Calculated properties

Calculations on ZnGaSnSb3 in Imm2 with BEEF-vdW yield a unit cell volume of 392.3 Å³, a number of atoms in the cell of 12 and a volume per atom of 32.69 Å³.
With DFT-HSE06, we obtain for InSe2 in P1, triclinic a unit cell volume (6 atoms) of 182.7 Å³ and a volume per atom of 30.45 Å³.
Calculations on V7Ru in Im-3m, cubic with DFT (LDA) yield a unit cell volume of 200.2 Å³ and a number of atoms in the cell of 16.
With DFT (LDA), we obtain for BiSbS2 in P3m1, trigonal a unit cell volume of 298.1 Å³, a number of atoms in the cell of 12 and a volume per atom of 24.84 Å³.
With DFT-PBEsol, we obtain for Ti6O in Cmmm, orthorhombic a unit cell volume (Z = 2) of 203.1 Å³.
With PET-OMat-S+D3(BJ) (machine-learned potential), we obtain for ordered Bi2Se0.5Te2.5 in P2/m, monoclinic a unit cell volume of 327.7 Å³ and a number of atoms in the cell of 10.
With DFT-PBEsol, we obtain for WRuCoAl9 in R3, rhombohedral a unit cell volume (hexagonal axes, 36 atoms) of 518.2 Å³.
With DFT-r2SCAN, we obtain for Zr5Si2Bi2 in Cmce, orthorhombic a unit cell volume of 779.4 Å³, a number of atoms in the cell of 36 and a volume per atom of 21.65 Å³.
With SevenNet-l3i5 (machine-learned potential), we obtain for TiSiO4 in I-4, tetragonal a unit cell volume of 251.9 Å³, a number of atoms in the cell of 12 and a volume per atom of 20.99 Å³.
Calculations on LaOsPtP2 in P4/nmm, tetragonal with DFT-r2SCAN yield a unit cell volume of 174.2 Å³ and a number of formula units Z of 2.
Calculations on BaIrSiO6 in P312, trigonal with SevenNet-l3i5 (machine-learned potential) yield a unit cell volume (9 atoms) of 127.6 Å³.
With PET-MAD-S 1.6 (machine-learned potential), we obtain for anti-CdCl2-type Y2C a unit cell volume (hexagonal axes, Z = 3) of 212.0 Å³ and a volume per atom of 23.56 Å³.